At the HSE06+D3(BJ) level, ordered ZnBr0.5Cl1.5 (Fmm2) shows an electron effective mass of 0.35 m0.